crystal & space group & case & theory & remark & result & experiment \\
\hline
Bi-IV(100) & - & outermost layer Bi, subsurface 2 Bi & r2SCAN+rVV10 & - & isotropic surface stress f (tensile positive) 0.2 N/m & - \\
CoAg3Cu2 & C2/m & (100) surface, 16.4 Å film & PBEsol & - & DOS near EF (about ±0.2 eV) 0.810 states/eV per atom; electron spin polarization in an energy window around EF -61.51 %; maximum atom-resolved spin moment 1.579 Bohr magnetons & - \\
Si0.8In0.2O1.9/GaN interface & - & - & r2SCAN with hybrid band edges & a learned potential made the glass; this method failed a lab check: barrier for electrons & conduction band offset (CBO, the insulator minus the semiconductor) 1.674 eV & - \\
Hf3Te5 & R-3m & - & r2SCAN+rVV10 & - & volume 29.3 Å3/atom & - \\
LaAu(CO3)2 & C2/c & - & r²SCAN & - & electron effective mass along a direction 18° from [101] 0.74 m₀; me* along b 2.0 m₀; electron effective mass along a direction 3° from [10−1] 2.4 m₀ & - \\
rhombohedral Bi2Se3 & R-3m & -1.5% uniaxial strain along [0001] & GFN1-xTB (tight binding) & - & lowest optical phonon frequency at Γ (imaginary shown as negative) 46.60 1/cm & - \\
O-terminated diamond(111) with a Ta overlayer & - & - & r2SCAN with HSE06 band edges & this method failed its lab check & electron barrier height 3.21 eV; hole barrier height 2.09 eV & - \\
Cu2Ca3Ge2 & Pbcm, #57 & - & r²SCAN & - & heat of formation -0.51 eV atom⁻¹ & - \\
Al2CuPt2CrTi2 & P-4m2, #115 & - & r2SCAN with spin–orbit coupling & - & Ti orbital magnetic moment (spin quantization axis along a) 0.001 Bohr magnetons & - \\
CSe2 & Pa-3 & at 1.5 GPa & vdW-DF2 & - & electron effective mass m* 1.76 m₀ & - \\
A-type Y2O3(10-11) & - & 5.5-Å-thick slab & SevenNet-l3i5 (machine-learned potential) & - & surface energy per unit area 1.32 J/m2 & Y2O3 (cubic, Ia-3): mean surface energy 1.66 J/m² (surface enthalpy) \\
sphalerite-type CdSe & - & Ag-for-Cd substitution (Ag_Cd), under the most favorable growth conditions for the defect & r2SCAN+rVV10 with HSE06 band edges & further charges may be stable & formation energy E_f of the defect with charge 0 for a Fermi level at the top of the valence band 0.74 eV; formation energy E_f of the defect with charge -1 for a Fermi level at the top of the valence band 1.44 eV & - \\
Pt(111) (Fm-3m) deposited on NbP(001) (I4_1md) & - & - & r2SCAN+rVV10 & - & minimum interfacial distance 2.58 Å & - \\
Ti3VGa2C2 & P3m1 & - & r²SCAN & - & reflectance at 450 nm 49 %; reflectance at 550 nm 51 %; reflectance at 633 nm 50 %; reflectance at 650 nm 50 % & - \\
SnRhIrMn & Pmmm, #47 & - & LDA & not the ground state & lowest optical phonon frequency at Γ (imaginary shown as negative) 112.4 1/cm & - \\
Y5ScP6 & C2/m & - & r²SCAN & - & reflectance at 450 nm 36 %; reflectance at 550 nm 36 %; reflectance at 633 nm 37 %; reflectance at 650 nm 38 % & - \\